First-principles data

Compound & Space group & Theory & Hole Fröhlich coupling constant & Electron Fröhlich coupling constant \\
\hline
SrZn2As2 & P-3m1 & r²SCAN & 0.48 & 0.43 \\
half-Heusler TiCoSb & F-43m & r²SCAN & 0.42 & 0.53 \\